{"compound": "CuRb4Si2O7", "space_group": "P-1, triclinic", "method": "DFT-LDA", "calculated HOMO-LUMO energy gap ΔEHL [eV]": 0.500}
{"compound": "In3PSb2", "space_group": "P3m1, trigonal", "system": "Vac_In^{0} center (site 5 of 6), supercell of 36 atoms", "method": "DFT-LDA", "calculated HOMO-LUMO energy gap ΔEHL [eV]": 0.000}